DFT results

ordered Mg₀.₇₅Hg₀.₂₅Te₀.₂₅Se₀.₇₅ [R3m, rhombohedral] | PBEsol | conventional cell volume (hexagonal axes, 24 atoms): 681.8 Å³
ZnNiBaAs₂ [I-4m2, tetragonal] | rSCAN | conventional cell volume (10 atoms): 211.8 Å³ | volume per atom: 21.18 Å³
Cd₂Pt₂VCr [R3m, rhombohedral] | PBE (remark: not the ground state) | conventional cell volume (hexagonal axes): 363.6 Å³ | number of formula units Z: 3 | volume per atom: 20.20 Å³
ZnCeSbO [P4/nmm, tetragonal] | r²SCAN+rVV10 | conventional cell volume (Z = 2): 164.6 Å³